{"compound": "trigonal C1 Ge5 Pb2", "space_group": "No. 156", "method": "PBEsol", "cell volume V (Z = 1) [Å³]": 190.8}
{"compound": "orthorhombic Ca1 Cd1 Si1", "space_group": "No. 63", "method": "r2SCAN", "cell volume V (Z = 4) [Å³]": 282.1}
{"compound": "Sr3Mo2O9", "space_group": "R-3c", "method": "r2SCAN", "cell volume V (hexagonal axes, Z = 6) [Å³]": 1109}
{"compound": "Ga3BN2P2", "space_group": "P-4m2", "method": "r2SCAN-L", "cell volume V [Å³]": 108.1, "number of formula units Z": 1}
{"compound": "triclinic Ag3 Ga1 O5 Sn1", "space_group": "No. 2", "method": "r2SCAN+rVV10", "cell volume V [Å³]": 1062, "number of atoms in the cell": 80}
{"compound": "rhombohedral Al1 O3 Sc1", "space_group": "No. 161", "method": "PBEsol", "cell volume V (hexagonal axes, 30 atoms) [Å³]": 292.6, "volume per atom [Å³]": 9.752}
{"compound": "monoclinic Al3 In1 N6 Sc2", "space_group": "No. 6", "method": "SevenNet-l3i5 (machine-learned potential)", "cell volume V (12 atoms) [Å³]": 122.9}
{"compound": "Hf4SO7", "space_group": "P1", "method": "SevenNet-l3i5 (machine-learned potential)", "cell volume V (Z = 1) [Å³]": 146.3, "volume per atom [Å³]": 12.19}
{"compound": "trigonal Au3 Rb1 S2", "space_group": "No. 164", "method": "r2SCAN", "cell volume V (6 atoms) [Å³]": 169.1}
{"compound": "monoclinic S1 Se1 Sn2", "space_group": "No. 11", "method": "rev-vdW-DF2", "cell volume V (8 atoms) [Å³]": 208.5}
{"compound": "CaTi2Ir2", "space_group": "I4/mmm", "method": "HISS", "cell volume V (10 atoms) [Å³]": 191.7}
{"compound": "monoclinic Fe2 S3", "space_group": "No. 12", "method": "PET-OMat-S (machine-learned potential)", "cell volume V (20 atoms) [Å³]": 316.0}
{"compound": "Er3Cu3Sb4", "space_group": "I-43d", "method": "HSE06+D3", "cell volume V [Å³]": 804.8, "number of formula units Z": 4}
{"compound": "tetragonal Ge1 S2 Sn1", "space_group": "No. 99", "method": "r2SCAN+rVV10", "cell volume V [Å³]": 93.47, "number of atoms in the cell": 4}
{"compound": "hexagonal Cu2 Si1", "space_group": "No. 189", "method": "PBEsol", "cell volume V (9 atoms) [Å³]": 107.4}
{"compound": "W6PtAl", "space_group": "Pm-3", "method": "MACE-MPA-0 (machine-learned potential)", "cell volume V (8 atoms) [Å³]": 125.4}